Simulation summary

[ensemble Monte Carlo (on r2SCAN's valleys corrected by HSE06)] CsInP [C2/m, monoclinic], bands: hse06, direction: fastest, kelvin: 300, field: 100, length: 50: peak electron drift velocity = 1.05 10⁷ cm/s, applied field needed to bring electrons to 90% of their highest drift velocity = 61 kV/cm, relative decrease in electron velocity between the peak-velocity field and twice that field = 19 %, v_drift (electrons, F = 100 kV/cm) = 1.03 10⁷ cm/s, average electron energy at 100 kV/cm = 0.254 eV, transient electron drift velocity averaged over the initial 50 nm at 100 kV/cm = 1.33 10⁷ cm/s